r2SCAN+rVV10 run on HgNiPaSe3 (space group P-1, #2) finished: formation energy = -0.8 eV/atom
r2SCAN run on Sr8Al (space group I4/mmm, #139) finished: formation energy = 0.0 eV/atom
HSE06 run on perovskite HoVO3 finished: formation energy = -3.3 eV/atom
r2SCAN run on Co3Al (space group Fm-3m, #225) finished: formation energy = -0.3 eV/atom